Task: estimate the GGA-PBEsol result for RuFe3Sn4 [R3, #146] (remark: another spin order may be lower).
Answer: total magnetic moment 4.59 μB/formula unit

Q: What does r2SCAN meta-GGA give for NaMnCu2F7 [C2/c, #15]?
A: The total magnetic moment is 0.00 μB/formula unit.

Q: What does r2SCAN meta-GGA give for CoNiP6 [C2/m]?
A: The total magnetic moment is 0.00 μB/formula unit.

Q: What does r2SCAN meta-GGA give for HgZnI4 [I-4]?
A: The total magnetic moment is 0.00 μB/formula unit.

Task: estimate the r2SCAN meta-GGA result for CeCoSi2 [Cmcm, #63] (remark: the magnetic order is undecided).
Answer: total magnetic moment 0.00 μB/formula unit

Task: estimate the r2SCAN meta-GGA result for Na2CuMnF7 [Imma, #74] (remark: another spin order may be lower).
Answer: total magnetic moment 3.00 μB/formula unit

Q: What does rVV10 give for MnCl3 [P3212, #153] (remark: not the ground state)?
A: The total magnetic moment is 4.0 μB/formula unit.

Q: What does GGA-PBE give for YMn6Ga6 [Immm, #71]?
A: The total magnetic moment is 0.00 μB/formula unit.